Computed values

SevenNet-l3i5 (machine-learned potential) gives TiCrFe₂S₄ [P2/m, monoclinic] (remark: doubtful: it relaxed to a cell whose proportions differ from the given one's by over 8%) a cell volume V (8 atoms) of 104.5 Å³.

DFT-HSE06 gives KAcPH [P4/nmm, tetragonal] a unit cell volume of 184.5 Å³ and a number of formula units Z of 2.